DFT results

| Compound | Symmetry | System | Functional | Remark | Result |
|---|---|---|---|---|---|
| ordered Cs2.5Li0.5As | P6_3/mmc, hexagonal | - | r2SCAN+rVV10 | - | hole effective mass m_h* in the (001) plane 1.9 m_e; hole effective mass along [001] 7.9 m_e |
| Cu2BeGeS4 | I-42m, tetragonal | - | r²SCAN | - | avg. on-site spring constant k of Cu 77 N/m; avg. on-site spring constant k of Be 113 N/m; avg. on-site spring constant k of Ge 228 N/m; avg. on-site spring constant k of S 169 N/m |
| LiThF5 | I41/a | - | r²SCAN | - | B/G 2.06; longitudinal wave speed c_L 4.80 km/s; shear-wave speed c_s 2.61 km/s; Debye sound velocity v_D 2.91 km/s; Θ_D 364 K; minimum lattice thermal conductivity 0.99 W/m·K |
| La2Rh5Cu5 | Pmmm, orthorhombic | - | r²SCAN | metallic, and in good metals electrons carry most of the heat | B/G 2.53; longitudinal wave speed c_L 4.95 km/s; shear-wave speed c_s 2.52 km/s; Debye sound velocity v_D 2.82 km/s; Θ_D 332 K; minimum lattice thermal conductivity 0.87 W/m·K |
| Ta8Mo7S | P4mm, tetragonal | - | r2SCAN+rVV10 | - | theoretical density 13.49 g/cm3; decomposition energy (negative if stable) 19 meV atom⁻¹; atomisation energy per atom 7.28 eV per atom; N(E_F) 0.57 per eV per atom |
| Zn4B6O12Se | I-43m, cubic | hole carriers | r2SCAN + spin-orbit coupling | - | S (900 K, doping 1e+18 cm⁻³) 874 μV K⁻¹; S (900 K, doping 1e+19 cm⁻³) 676 μV K⁻¹; S (900 K, doping 1e+20 cm⁻³) 477 μV K⁻¹; S (900 K, doping 1e+21 cm⁻³) 280 μV K⁻¹ |
| TaPtGa | F-43m | self-trapped hole | r²SCAN | no self-trapped carrier was found | E_ST 0.00 eV |
| Ag2MgInF7 | Imma | electrons | HSE06 + spin-orbit coupling | - | S (300 K, doping 1e+18 cm⁻³) -411 μV K⁻¹; S (300 K, doping 1e+19 cm⁻³) -220 μV K⁻¹; S (300 K, doping 1e+20 cm⁻³) -72 μV K⁻¹ |
| 2H-tungsten disulphide | P6_3/mmc, hexagonal | hole carriers | r2SCAN + spin-orbit coupling | The undoped crystal's own electrons and holes change the coefficient by 10 μV/K or more up to 10¹⁸ per cm³ at 900 K, and the second set's often at heavier doping and lower temperature too. Those values hang on the gap, and on giving electrons and holes the same relaxation time. r2SCAN usually makes a gap too narrow. HSE06 gives these bands a gap of 1.60 eV | S (900 K, doping 1e+18 cm⁻³) 571 μV K⁻¹; S (900 K, doping 1e+19 cm⁻³) 395 μV K⁻¹; S (900 K, doping 1e+20 cm⁻³) 208 μV K⁻¹; S (900 K, doping 1e+21 cm⁻³) 84 μV K⁻¹ |
| Tl3VSe4 | I-43m, cubic | (111) plane strained biaxially by +4.5% | PET-OMAD-S (machine-learned potential) | - | strain energy 5.671 meV atom⁻¹; mean in-plane normal stress in the tension-positive convention 0.939 GPa |
| Ta (110) contact to SnS2 (0001) | - | - | r2SCAN+rVV10 with HSE06 band edges | this method failed a lab check: a barrier's change between two metals on one substrate | Schottky barrier Φ_n 0.832 eV; Schottky barrier Φ_p 1.45 eV |
| nickel(III) sulfate | R-3, rhombohedral | - | HSE06 | - | maximum magnitude of the atomic-sphere moment μ(Ni) 1.80 μ_B; maximum magnitude of the atomic-sphere moment μ(O) 0.17 μ_B |
| P42/mnm MgF2(100) on F-43m TbNiSb(110), fit 2 | - | - | r2SCAN+rVV10 | - | work of separation W_sep 0.655 J/m²; minimum interfacial distance 2.39 Å; dipole-induced potential shift at the interface 0.0475 eV |
| Pd3V4Te16 | C2/m | - | r2SCAN+rVV10 | - | 5p orbital population per Te atom (occupied states) 4.2; Te 5p-band center vs. E_F (occupied states) -2.99 eV |
| Rh2P (111) on SrGa2Te4 (010) | - | - | r2SCAN+rVV10 | this method failed a lab check: work of separation | work of separation W_sep 0.811 J/m² |
| SrMg2Bi2 | P-3m1, trigonal | - | r2SCAN + spin-orbit coupling | The undoped crystal's own electrons and holes change the coefficient by 10 μV/K or more up to 10¹⁸ per cm³ at 600 K and up to 10¹⁹ at 900 K, and the second set's often at heavier doping and lower temperature too. Those values hang on the gap, and on giving electrons and holes the same relaxation time. r2SCAN usually makes a gap too narrow. HSE06 gives these bands a gap of 0.50 eV | intrinsic S_aa(300 K) -291 μV K⁻¹; intrinsic S_aa(600 K) -206 μV K⁻¹; intrinsic S_aa(900 K) -173 μV K⁻¹; S_c (undoped, 300 K) 518 μV K⁻¹; S_c (undoped, 600 K) 331 μV K⁻¹; S_c (undoped, 900 K) 235 μV K⁻¹ |